Computed values

Mg3Pd2In (P4/mmm) | r2SCAN | Vzz(Pd): 3.34 ×10²¹ V/m² | (Vxx − Vyy)/Vzz at the Pd site: 0.00 | abs(CQ) for Pd: 53.3 MHz | highest nuclear quadrupole resonance frequency of palladium: 16.0 MHz | Vzz(In): -0.92 ×10²¹ V/m² | (Vxx − Vyy)/Vzz at the In site: 0.00
RbInPo2 (I4/mcm) | r2SCAN+rVV10 | Vzz(Rb): 3.65 ×10²¹ V/m² | (Vxx − Vyy)/Vzz at the Rb site: 0.00 | abs(CQ) for Rb: 11.8 MHz | highest nuclear quadrupole resonance frequency of rubidium: 5.89 MHz | Vzz(In): -1.66 ×10²¹ V/m² | (Vxx − Vyy)/Vzz at the In site: 0.00
Na2TlSbBr6 (R3) | r2SCAN+rVV10 | Vzz(Tl): 3.23 ×10²¹ V/m² | (Vxx − Vyy)/Vzz at the Tl site: 0.00 | Vzz(Sb): -1.13 ×10²¹ V/m² | (Vxx − Vyy)/Vzz at the Sb site: 0.00 | abs(CQ) for Sb: 14.8 MHz | highest nuclear quadrupole resonance frequency of antimony: 4.44 MHz
VAu8Al2 (Cm) | r2SCAN | Vzz(V): -2.47 ×10²¹ V/m² | abs(CQ) for V: 3.10 MHz | highest nuclear quadrupole resonance frequency of vanadium: 0.661 MHz | Vzz(Al): -1.61 ×10²¹ V/m² | (Vxx − Vyy)/Vzz at the Al site: 0.45
Na2PbRh2O6 (C2/m) | r2SCAN | Vzz(Rh): -2.11 ×10²¹ V/m² | (Vxx − Vyy)/Vzz at the Rh site: 0.72
PdPtSi (P-62m) | r2SCAN | Vzz(Pd): 2.42 ×10²¹ V/m² | abs(CQ) for Pd: 38.7 MHz | highest nuclear quadrupole resonance frequency of palladium: 11.1 MHz
Sc2Pt2Ga (Immm) | r2SCAN | Vzz(Sc): -1.61 ×10²¹ V/m² | (Vxx − Vyy)/Vzz at the Sc site: 0.66 | abs(CQ) for Sc: 8.55 MHz | highest nuclear quadrupole resonance frequency of scandium: 1.75 MHz | Vzz(Ga): 11.6 ×10²¹ V/m² | (Vxx − Vyy)/Vzz at the Ga site: 0.59
Hf3NiRhPdAl3 (P-6) | r2SCAN | Vzz(Hf): 10.7 ×10²¹ V/m² | (Vxx − Vyy)/Vzz at the Hf site: 0.12 | abs(CQ) for Hf: 874 MHz | highest nuclear quadrupole resonance frequency of hafnium: 187 MHz | Vzz(Ni): 3.70 ×10²¹ V/m² | (Vxx − Vyy)/Vzz at the Ni site: 0.00
ordered BaSn0.5Ge0.5 (Amm2) | r2SCAN | Vzz(Sn): -20.1 ×10²¹ V/m² | (Vxx − Vyy)/Vzz at the Sn site: 0.73 | Vzz(Ge): -11.6 ×10²¹ V/m² | (Vxx − Vyy)/Vzz at the Ge site: 0.67 | abs(CQ) for Ge: 54.8 MHz | highest nuclear quadrupole resonance frequency of germanium: 8.79 MHz
Y4PtTe2Se (P2/m) | r2SCAN+rVV10 | Vzz(Se): -2.02 ×10²¹ V/m² | (Vxx − Vyy)/Vzz at the Se site: 0.19
C6H3ClN2O5 (P21) | r2SCAN+rVV10 | Vzz(Cl): 36.9 ×10²¹ V/m² | (Vxx − Vyy)/Vzz at the Cl site: 0.12 | abs(CQ) for Cl: 72.8 MHz | highest nuclear quadrupole resonance frequency of chlorine: 36.5 MHz
C15H14FNO4 (Pc) | r2SCAN+rVV10 | Vzz(N): -5.73 ×10²¹ V/m² | (Vxx − Vyy)/Vzz at the N site: 0.21 | abs(CQ) for N: 2.83 MHz | highest nuclear quadrupole resonance frequency of nitrogen: 2.28 MHz | Vzz(F): 28.0 ×10²¹ V/m² | (Vxx − Vyy)/Vzz at the F site: 0.04
YFeF6 (Fm-3m) | r2SCAN+U | Vzz(Y): -0.008 ×10²¹ V/m² | (Vxx − Vyy)/Vzz at the Y site: 0.00 | Vzz(Fe): 0.00 ×10²¹ V/m² | Vzz(F): 8.06 ×10²¹ V/m² | (Vxx − Vyy)/Vzz at the F site: 0.00
Na2TlInSe4 (I-4) | r2SCAN+rVV10 | Vzz(Tl): 11.8 ×10²¹ V/m² | (Vxx − Vyy)/Vzz at the Tl site: 0.00 | Vzz(In): 6.69 ×10²¹ V/m² | (Vxx − Vyy)/Vzz at the In site: 0.00 | abs(CQ) for In: 125 MHz | highest nuclear quadrupole resonance frequency of indium: 20.8 MHz
MnFe3(PO4)4 (Pc) | r2SCAN+U | Vzz(Mn): 3.11 ×10²¹ V/m² | (Vxx − Vyy)/Vzz at the Mn site: 0.54 | abs(CQ) for Mn: 24.8 MHz | highest nuclear quadrupole resonance frequency of manganese: 7.08 MHz
Sc4PNS2 (P2/m) | r2SCAN | Vzz(P): 0.33 ×10²¹ V/m² | (Vxx − Vyy)/Vzz at the P site: 0.06 | Vzz(N): -0.74 ×10²¹ V/m² | (Vxx − Vyy)/Vzz at the N site: 0.58 | abs(CQ) for N: 0.363 MHz | highest nuclear quadrupole resonance frequency of nitrogen: 0.325 MHz
DyNi(SO4)(OH)3 (Pnma) | r2SCAN+U | Vzz(Ni): 5.36 ×10²¹ V/m² | (Vxx − Vyy)/Vzz at the Ni site: 0.60 | abs(CQ) for Ni: 21.0 MHz | highest nuclear quadrupole resonance frequency of nickel: 11.1 MHz | Vzz(S): -1.01 ×10²¹ V/m² | (Vxx − Vyy)/Vzz at the S site: 0.41
Zr3CoNiRhAl3 (P-6) | r2SCAN | Vzz(Zr): 4.76 ×10²¹ V/m² | (Vxx − Vyy)/Vzz at the Zr site: 0.50 | abs(CQ) for Zr: 20.3 MHz | highest nuclear quadrupole resonance frequency of zirconium: 5.82 MHz | Vzz(Co): 9.63 ×10²¹ V/m² | (Vxx − Vyy)/Vzz at the Co site: 0.00
TiAs2 (I4/mcm) | r2SCAN | Vzz(Ti): 0.22 ×10²¹ V/m² | (Vxx − Vyy)/Vzz at the Ti site: 0.00 | abs(CQ) for Ti: 1.33 MHz | highest nuclear quadrupole resonance frequency of titanium: 0.286 MHz | Vzz(As): 13.2 ×10²¹ V/m² | (Vxx − Vyy)/Vzz at the As site: 0.38
DyCu4Al8 (I4/mmm) | r2SCAN | Vzz(Cu): -2.15 ×10²¹ V/m² | (Vxx − Vyy)/Vzz at the Cu site: 0.61 | abs(CQ) for Cu: 11.4 MHz | highest nuclear quadrupole resonance frequency of copper: 6.05 MHz
W3Rh2Ir3 (Immm) | r2SCAN | Vzz(Rh): 1.11 ×10²¹ V/m² | (Vxx − Vyy)/Vzz at the Rh site: 0.70
LaNi2GaSb (P4/nmm) | r2SCAN | Vzz(La): 1.20 ×10²¹ V/m² | (Vxx − Vyy)/Vzz at the La site: 0.00 | abs(CQ) for La: 5.98 MHz | highest nuclear quadrupole resonance frequency of lanthanum: 1.28 MHz | Vzz(Ga): -1.04 ×10²¹ V/m² | (Vxx − Vyy)/Vzz at the Ga site: 0.00
weberite-type La3TaO7 | r2SCAN | Vzz(Ta): 24.5 ×10²¹ V/m² | (Vxx − Vyy)/Vzz at the Ta site: 0.54 | abs(CQ) for Ta: 1879 MHz | highest nuclear quadrupole resonance frequency of tantalum: 390 MHz
NaVF4 (P21/c) | r2SCAN+U | Vzz(Na): -0.69 ×10²¹ V/m² | (Vxx − Vyy)/Vzz at the Na site: 0.87 | abs(CQ) for Na: 1.74 MHz | highest nuclear quadrupole resonance frequency of sodium: 0.971 MHz | Vzz(V): -9.05 ×10²¹ V/m² | (Vxx − Vyy)/Vzz at the V site: 0.05